Computed values

Cu₃TaSe₂S₂ (Cmm2) by DFT (PBE) → unit cell volume 358.8 Å³, number of atoms in the cell 16, volume per atom 22.43 Å³
Ti2RuAl5 (Cmmm) by PET-MAD-S 1.6 (machine-learned potential) → cell volume 240.1 Å³, number of atoms in the cell 16
Ca₂AgZn (Amm2) by DFT (PBEsol) → unit cell volume 206.0 Å³, number of atoms in the cell 8
Cu₂Al₂SeSTe₂ (C2) by optB88-vdW → cell volume 389.5 Å³, number of formula units Z 2
C₂₆H₁₆S₂ (P2₁/c) by HSE06+D3 → volume of the unit cell 917.0 Å³, number of atoms in the cell 88
Zn₂GeSiN₄ (P2₁) by DFT (r2SCAN) → conventional cell volume 173.1 Å³, number of formula units Z 2
K₂TiCl₆ (P-3m1) by r2SCAN+SOC → conventional cell volume 235.4 Å³, number of formula units Z 1, volume per atom 26.16 Å³
Ca₆Pd₃PtO₁₂ (P-1) by DFT (r2SCAN) → volume of the unit cell 279.2 Å³, number of formula units Z 1
Sr₄Mg₂Sb₂S₃ (P-3m1) by r2SCAN+rVV10 → cell volume 313.4 Å³, number of atoms in the cell 11
Bi₂NClI₂ (P-4m2) by DFT (PBEsol) → unit-cell volume 168.7 Å³, number of atoms in the cell 6
LiAlGeO₄ (Imma) by DFT (r2SCAN) → volume of the conventional unit cell (28 atoms) 251.2 Å³
CsCl-type TmCd (Pm-3m) by DFT (r2SCAN) → unit cell volume (2 atoms) 49.34 Å³